Calculated properties

crystal & space group & method & remark & photon energy at which the direct absorption coefficient reaches 1 μm⁻¹ [eV] & calculated onset energy in excess of the band gap Eg [eV] & photon energy at which the direct absorption coefficient reaches 10 μm⁻¹ [eV] & direct absorption coefficient at 589 nm [per μm] & ideal solar conversion efficiency of a 0.5 micron thick PV cell without phonon-assisted absorption [%] \\
\hline
potassium tetrafluoroaluminate & P4/mmm & r2SCAN shifted to the HSE06 gap & - & 9.76 & 0.48 & 10.56 & 0.00 & 0.0 \\
yttrium manganite & P2₁/m & r2SCAN+U shifted to the HSE06 gap & - & 3.70 & 0.19 & 3.74 & 0.00 & 0.5 \\
K₃AgO₂ & Pnnm & r2SCAN shifted to the HSE06 gap & - & 3.60 & 0.54 & 4.16 & 0.00 & 0.9 \\
LiMnHP₂O₇ & P-1 & r2SCAN+U shifted to the HSE06 gap & - & 6.37 & 0.92 & 8.31 & 0.00 & 0.0 \\
SmDyS₂I₂ & Pmm2 & r2SCAN+rVV10 shifted to the HSE06 gap & 4f levels left out & 3.71 & 0.24 & 3.92 & 0.00 & 0.5 \\
RaTcO3 & P63/mmc & r2SCAN shifted to the HSE06 gap & - & 3.20 & 0.17 & 3.24 & 0.00 & 2.7 \\
BaMnAlF₇ & C2/c & r2SCAN+U shifted to the HSE06 gap & - & 6.40 & 0.31 & 9.48 & 0.00 & 0.0 \\
LiCaRuF₆ & P-31c & r2SCAN shifted to the HSE06 gap & - & 4.80 & 1.99 & 7.03 & 0.00 & 0.8 \\